Formula	Symmetry	System	Method	Result
Si2BAs	I-42d, no. 122	-	r²SCAN	elastic constant (C11) 213 GPa; elastic constant (C12) 63.4 GPa; elastic constant (C13) 64.9 GPa; elastic constant (C33) 208 GPa; elastic constant (C44) 114 GPa; elastic constant (C66) 113 GPa
TiMnRuSb	F-43m, no. 216	-	r²SCAN	distance to the next valence band 0.00 eV
Sr6SeS5	C2/m, no. 12	N_Se	r²SCAN+rVV10 with HSE06 band edges	transition level above valence band (+1/0) 0.65 eV; transition level below conduction band (+1/0) 2.71 eV; transition level above valence band (0/-1) 1.70 eV; transition level below conduction band (0/-1) 1.65 eV
CaLaAuTe3	Cmcm	-	r²SCAN+rVV10 shifted to the HSE06 gap	refractive index at long wavelengths 3.07; electronic permittivity 9.43; refractive index at 589 nm 3.70; birefringence at long wavelengths 0.091; birefringence at 589 nm 0.088; onset of direct absorption at 1 per μm 1.70 eV
Ta2O5	Cmmm, no. 65	at a pressure of 3 GPa	HSE06	longest distance from Ta to its first shell of neighbours 2.189 Å; change in volume -1.203 %
Ag3AsSe3	R3c, no. 161	-	HSE06	theoretical band gap 1.46 eV
Pd12GaBi3	P4/mmm, no. 123	-	r²SCAN	permittivity at 633 nm (ε1) -3.7; permittivity at 633 nm (ε2) 38
CoFeF4	P21/c, no. 14	temp. 300 K	r²SCAN+U	cubic forces at classical thermal displacements percent of harmonic 23; four phonon percent of heat carrying phonons scattering 13; tunnelling percent of conductivity 7
TlLaCl4	Pnma, no. 62	-	r²SCAN+rVV10	electrons per atom (filled shells, Tl 6s) 1.9; band centre from the valence band top (filled shells, Tl 6s) -2.92 eV; electrons per atom (filled shells, Tl 6p) 0.8; electrons per atom (filled shells, La 5d) 1.5; electrons per atom (filled shells, La 4f) 0.2; band centre from the valence band top (filled shells, La 4f) -2.12 eV
Cs4Sn2Te7	C2/c	-	HSE06	theoretical band gap 1.94 eV
CsLi2CeCl6	R-3, no. 148	-	r²SCAN+U	net moment 0.10 μB per atom
YZrSbO6	P21/c	no spin	r²SCAN	density 5.86 g/cm³; cohesive energy 6.23 eV/atom